## Li2Ce4N4S3 (space group No. 160)
r²SCAN+rVV10 results
theoretical density: 5.47 g/cm³
energy relative to the most stable decomposition products: 28 meV/atom
cohesive energy: 5.63 eV per atom

## BaSmCuFeO5 (space group No. 99)
PBEsol, harmonic results
PBEsol highest phonon frequency ω_max: 595 cm^-1
largest imaginary phonon frequency from PBEsol (shown as negative, 0 if none): 0 cm^-1
softest optical mode frequency at q = 0 in GGA-PBEsol (negative if unstable): 82 cm^-1

## cubic Laves phase CaPt2
r2SCAN results
formation energy per atom: -1.02 eV per atom

## Y4NiSb4 (space group Immm)
r2SCAN results
theoretical density: 6.14 g/cm³
energy relative to the most stable decomposition products: 34 meV/atom
cohesive energy: 4.71 eV per atom
Fermi-level density of states: 0.12 per eV per atom

## BeS (space group No. 223)
r2SCAN results
theoretical density: 1.89 g/cm³
energy relative to the most stable decomposition products: 194 meV/atom
cohesive energy: 4.40 eV per atom
measured: BeS (F-43m): cohesive energy = 824 kJ/mol (heats of formation); BeS (ZnS type, F-43m): density = 2.36 g/cm³

## CdTi2Se4 (space group Fd-3m)
r2SCAN results
formation energy per atom: -1.14 eV per atom

## CaLu4ON4 (space group I4/mmm)
r2SCAN results
shear modulus: 135.3 GPa
E-modulus: 320 GPa

## MgBeSe2 (space group P3m1)
LDA results
volume: 20.7 Å^3/atom

## MoWSi4 (space group No. 65)
r2SCAN results
lowest zone-center optical phonon frequency (negative if imaginary): 185.8 cm^-1

## Rb2NaInBr6 (space group Fm-3m)
DD-RSH-CAM with spin-orbit coupling results
computed Eg: 4.79 eV

## ZrAsTe (space group No. 71)
r2SCAN results
theoretical density: 7.06 g/cm³
energy relative to the most stable decomposition products: 11 meV/atom
cohesive energy: 4.61 eV per atom
Fermi-level density of states: 0.10 per eV per atom

## InAlF4 (space group No. 127)
r²SCAN+rVV10 results
formation energy per atom: -3.19 eV per atom

## BaMn4GeAs2 (space group P4/mmm)
r2SCAN results
volume: 21.3 Å^3/atom

## YScTa2O8 (space group No. 3)
PBEsol results
volume: 12.1 Å^3/atom

## CaCuSi (space group P63/mmc)
r²SCAN, from the optical spectrum results
ħω_p (Drude): 5.17 eV

## Ru2CuNi (space group No. 156)
LDA results
formation energy per atom: 0.13 eV per atom

## Rb2PdC2 (space group No. 164)
an optimally tuned hybrid (PBE-based) results
tuned fraction of short-range exact exchange: 26.4 %
mean-square spread of the Wannier orbital chosen for optimal tuning: 1.57 Å²

## Lu5Pt2Sb (space group No. 140)
r2SCAN results
computed Eg: 0.00 eV

## BaIn2Te (space group No. 63)
r²SCAN+rVV10 results
flat-surface absorptance averaged over the solar spectrum: 43 %
−Re(ε)/Im(ε) at a wavelength of 555 nm: 0.04
reflectivity at 555 nm: 60 %
ΔR between polarizations at 555 nm: 33 points

## Bi2ICl (space group No. 12), temperature: 600, bands: hse06, doping: 20
Boltzmann transport at a constant relaxation time (r²SCAN's bands fitted to HSE06's, with spin-orbit coupling) results
constant-relaxation-time thermoelectric power for 10²⁰ electrons/cm³ at 600 K: -101 μV/K
n-type conductivity mass at 600 K and a doping level of 10²⁰ cm⁻³: 0.36 mₑ
complexity factor (n-type, 10²⁰ carriers/cm³, 600 K): 1.2
power factor S²σ at optimal electron doping at 600 K for a relaxation time of 10 fs: 8.5 μW/(cm K²)
maximum n-type power factor along the best axis at 600 K (τ = 10 fs): 22.0 μW/(cm K²)
ratio of the maximum n-type power factor along the best axis to the worst-axis power factor at the same carrier concentration and 600 K: 14.9

## Mg2Sn2SbP3 (space group C2)
r²SCANh results
computed minimum direct energy gap: 1.69 eV
theoretical density: 3.86 g/cm³
energy relative to the most stable decomposition products: 49 meV/atom

## RbInSe2 (space group I-42d)
r²SCAN+rVV10 results
formation energy per atom: -1.07 eV per atom

## HfTaRu2 (space group No. 225), ISPIN = 1
PBE results
theoretical density: 14.13 g/cm³
cohesive energy: 7.54 eV per atom
Fermi-level density of states: 0.86 per eV per atom

## IrI4F2 (space group C2/m), no spin
rev-vdW-DF2 results
formation energy per atom: -0.55 eV per atom